* BaMn(CO3)F2 (P6_3/m): r²SCAN+U average Bader volume of Ba 23.0 Å³, average Bader volume of Mn 10.1 Å³, average Bader volume of C 2.8 Å³, average Bader volume of O 12.9 Å³, average Bader volume of F 14.2 Å³
* Sc5FeCu4 (P4/mmm): r2SCAN average Bader volume of Sc 11.6 Å³, average Bader volume of Fe 22.6 Å³, average Bader volume of Cu 22.2 Å³
* Ca2YPtO6 (P2_1/c): r2SCAN average Bader volume of Ca 11.9 Å³, average Bader volume of Y 12.0 Å³, average Bader volume of Pt 11.7 Å³, average Bader volume of O 13.5 Å³
* Rb3TlPu2Te6 (C2/m): r²SCAN+rVV10 average Bader volume of Rb 30.3 Å³, average Bader volume of Tl 30.9 Å³, average Bader volume of Pu 22.8 Å³, average Bader volume of Te 49.6 Å³